Simulation summary

Q: What does DFT-r2SCAN give for Sn2NiY (No. 63)?
A: The interband ε2 (0.5 eV) is 33, the interband ε2 (0.75 eV) is 23, the interband ε2 (1 eV) is 18, the interband ε2 (1.25 eV) is 22, the interband ε2 (1.5 eV) is 21 and the interband ε2 (2 eV) is 20.

Task: estimate the DFT-r2SCAN result for CdPd5Se (No. 123).
Answer: interband ε2 (3 eV) 11 and interband ε2 (5 eV) 5.0

Task: estimate the DFT-r2SCAN result for Sn3PdLa3Ge2 (No. 189).
Answer: interband ε2 (3 eV) 15 and interband ε2 (5 eV) 7.9

Task: estimate the DFT-r2SCAN result for W2YSi2C (No. 123).
Answer: interband ε2 (0.5 eV) 39, interband ε2 (0.75 eV) 33, interband ε2 (1 eV) 27, interband ε2 (1.25 eV) 21, interband ε2 (1.5 eV) 21 and interband ε2 (2 eV) 24

Q: What does DFT-r2SCAN give for Rh3Si (Pnma)?
A: The interband ε2 (0.5 eV) is 98, the interband ε2 (0.75 eV) is 80, the interband ε2 (1 eV) is 70, the interband ε2 (1.25 eV) is 51, the interband ε2 (1.5 eV) is 35 and the interband ε2 (2 eV) is 28.

Task: estimate the DFT-r2SCAN result for Ta2La3N6 (No. 139).
Answer: interband ε2 (3 eV) 4.5 and interband ε2 (5 eV) 8.9

Task: estimate the DFT-r2SCAN result for Sc2PdZn (P4/mmm).
Answer: interband ε2 (3 eV) 7.3 and interband ε2 (5 eV) 10

Q: What does DFT-r2SCAN give for SrIrAs2 (Cmcm)?
A: The interband ε2 (3 eV) is 9.7 and the interband ε2 (5 eV) is 7.2.

Q: What does r2SCAN+rVV10 give for Zr4BiTe3 (No. 59)?
A: The interband ε2 (0.5 eV) is 29, the interband ε2 (0.75 eV) is 23, the interband ε2 (1 eV) is 17, the interband ε2 (1.25 eV) is 21, the interband ε2 (1.5 eV) is 21 and the interband ε2 (2 eV) is 18.

Task: estimate the DFT-r2SCAN result for AlZn2Sr4Si5 (No. 187).
Answer: interband ε2 (3 eV) 17 and interband ε2 (5 eV) 6.7

Q: What does r2SCAN+rVV10 give for MgY3Sr3S8 (No. 166)?
A: The interband ε2 (3 eV) is 0.25 and the interband ε2 (5 eV) is 4.6.

Q: What does r2SCAN+rVV10 give for AuPtY4Se2 (No. 10)?
A: The interband ε2 (0.5 eV) is 41, the interband ε2 (0.75 eV) is 22, the interband ε2 (1 eV) is 17, the interband ε2 (1.25 eV) is 15, the interband ε2 (1.5 eV) is 11 and the interband ε2 (2 eV) is 6.3.